First-principles data

Q: What does r²SCAN give for Fe₃IrAl₄ [Pmmm]?
A: The elastic stiffness C11 is 290 GPa, the elastic stiffness C12 is 113 GPa, the elastic stiffness C13 is 109 GPa, the elastic stiffness C22 is 274 GPa, the elastic stiffness C23 is -4.0 GPa and the elastic stiffness C33 is 269 GPa.

Q: What does WC give for ordered Mg₀.₅Cd₀.₅Se [Amm2]?
A: The hole effective mass m_h* harmonically averaged over directions is 0.625 m₀.

Q: What does HSE06 + spin-orbit coupling give for CB electrons in 15R-ZnS?
A: The maximum power factor per unit relaxation time (PF/τ) at 300 K is 1.8 ×10¹⁰ W/(m K² s), the maximum power factor per unit relaxation time (PF/τ) at 600 K is 5.1 ×10¹⁰ W/(m K² s) and the maximum power factor per unit relaxation time (PF/τ) at 900 K is 9.0 ×10¹⁰ W/(m K² s).

Task: estimate the PBEsol result for the (111) surface of LiTiPt2 [Fm-3m].
Answer: electron work function 3.87 eV

Task: estimate the r²SCAN+rVV10 with HSE06 band edges result for the InF₃ (0001) (R-3c)/Si₂N₂O (010) (Cmc2₁) heterojunction.
Answer: valence band offset ΔE_v (positive if lower in Si₂N₂O) -3.45 eV and conduction band offset ΔE_c (positive if lower in Si₂N₂O) -3.66 eV

Q: What does r²SCAN give for Sr₃BiO₆ [R-3]?
A: The percentage change in lattice constant a for a volume change of 1% is 0.29 and the % change in c per 1% change in cell volume is 0.41.

Task: estimate the r²SCAN+DMFT at 600 K with a fixed double counting result for Fe₃GaSn₂ [P6/mmm].
Answer: minimum of the magnetic-ion character at the VBM and at the CBM (DMFT, 0 if gapless or if the gap is set by a wide band) 0.00 %

Q: What does r²SCAN give for Mn₂AlO₆ [P4₂/mnm]?
A: The bulk elastic modulus is 238 GPa.

Q: What does r²SCAN give for Ti3O5(SeO3) [P1]?
A: The E(VB) − E(VB−1) is 0.23 eV.

Task: estimate the r²SCAN result for AgGaAl₂ [R-3m].
Answer: bulk elastic modulus 87 GPa

Q: What does PET-MAD-S 1.6 (machine-learned potential) give for NaCaP [F-43m]?
A: The isotropic aggregate V_P is 6.123 km s⁻¹, the S-wave velocity of the polycrystalline material is 3.665 km s⁻¹ and the Debye temperature derived from elastic moduli is 409.2 K.

Task: estimate the r²SCAN+rVV10 result for a Sr₂B₂O₅ (101) (P2₁/c)/SiO₂ (10-10) (P3₂21) junction.
Answer: minimum interfacial distance 1.62 angstrom

Task: estimate the PET-MAD-S 1.6 (machine-learned potential) result for NaMg₂AlTe₄ [I-42m].
Answer: VRH shear modulus G 11.29 GPa, VRH Young's modulus 30.29 GPa, elastic stiffness c11 46.17 GPa, elastic stiffness c12 25.88 GPa, elastic stiffness c13 27.69 GPa and elastic stiffness c33 34.76 GPa

Q: What does HSE06 give for CaMg₅As₄ [P-3m1] (+1% equibiaxial strain in (0001))?
A: The calculated lowest direct bandgap is 1.823 eV, the hole effective mass m_h* harmonically averaged over directions is 0.239 m₀, the total energy per atom referenced to zero strain is 1.800 meV/atom and the average in-plane normal stress (+ tensile, − compressive) is 1.307 GPa.

Q: What does r²SCAN give for Ti₅TaNb₂ [Cm]?
A: The real relative permittivity (n² − k²) at 633 nm is -1.0 and the ε″(633 nm) is 19.

Task: estimate the HSE06 result for the (001) surface of UPb2TeO8 [P21/c] (4.0 Å film).
Answer: conduction band minimum below the vacuum level 2.99 eV